DFT results

At the r2SCAN level, BaAg6Sb2 (P4/mmm) shows an elastic constant (C11) of 102 GPa, an elastic constant (C12) of 12.3 GPa, an elastic constant (C13) of 46.6 GPa, an elastic constant (C33) of 80.8 GPa, an elastic constant (C44) of 17.8 GPa and an elastic constant (C66) of 5.5 GPa.
At the r2SCAN+rVV10 and r2SCAN level, Ga2Te2S (Imm2) shows an elastic constant (C11) of 78.4 GPa, an elastic constant (C12) of 5.6 GPa, an elastic constant (C13) of 17.1 GPa, an elastic constant (C22) of 97.5 GPa, an elastic constant (C23) of 18.2 GPa and an elastic constant (C33) of 35.6 GPa.
At the r2SCAN level, Pd2Ag3Au6 (C2/m) shows an elastic constant (C11) of 199 GPa, an elastic constant (C12) of 113 GPa, an elastic constant (C13) of 116 GPa, an elastic constant (C22) of 182 GPa, an elastic constant (C23) of 133 GPa and an elastic constant (C33) of 186 GPa.
According to r2SCAN, CaBi2O4 (C2/m) has an elastic constant (C11) of 86.1 GPa, an elastic constant (C12) of 21.5 GPa, an elastic constant (C13) of 19.6 GPa, an elastic constant (C22) of 143 GPa, an elastic constant (C23) of 48.4 GPa and an elastic constant (C33) of 83.2 GPa.